Calculated properties

We ran r2SCANh on cubic Mg<sub>32</sub>C<sub>15</sub>Sb [#229] and found that its volume of the conventional unit cell (96 atoms) is 1335 Å³.
When SrCuS2 [P4/mmm] is calculated with SevenNet-0 (machine-learned potential), the volume of the conventional unit cell (Z = 1) is 89.09 Å³.
When trigonal Mg<sub>9</sub>NiCu<sub>8</sub>Sn<sub>9</sub> [#157] is calculated with DFT-r2SCAN, the cell volume V is 527.3 Å³ and the number of formula units Z is 1.
When rhombohedral Zr<sub>2</sub>Re<sub>3</sub>Zn [#166] is calculated with DFT-r2SCAN, the cell volume (hexagonal axes) is 306.0 Å³ and the number of atoms in the cell is 18.
When PbSnHfNbO6 [F-43m] is calculated with DFT-PBEsol, the unit-cell volume is 537.9 Å³ and the number of formula units Z is 4.
When orthorhombic WReSSe<sub>3</sub> [#31] is calculated with r2SCAN+rVV10+SOC, the unit-cell volume is 235.9 Å³ and the number of formula units Z is 2.
When orthorhombic Ca<sub>2</sub>GeO<sub>4</sub> [#62] is calculated with DFT-r2SCAN, the unit cell volume (28 atoms) is 404.3 Å³ and the volume per atom is 14.44 Å³.
We ran DFT-r2SCAN on orthorhombic ZrTiRu [#63] and found that its unit cell volume is 206.9 Å³ and its number of formula units Z is 4.